tetragonal Fe4Ge2Y (No. 136) by DFT-r2SCAN => vib. free energy (50 K) 33 meV per atom, vib. free energy (100 K) 30 meV per atom, vib. free energy (200 K) 12 meV per atom, vib. free energy (298 K) -15 meV per atom, vib. free energy (600 K) -144 meV per atom, vib. free energy (1000 K) -373 meV per atom
LaGdOs2P2O2 (P4mm) by DFT-r2SCAN => theoretical electronic band gap Eg with SOC included 0.00 eV
monoclinic Ba2F6OTi (No. 9) by DFT-r2SCAN => powder SHG coefficient 4.09 pm/V, d_max for E(2ω) ∥ E(ω) 8.39 pm/V, Miller's delta 0.774 pm/V
monoclinic BaBiC2O6 (No. 15) by DFT-r2SCAN => electronic DOS at the Fermi energy 0.019 per eV per atom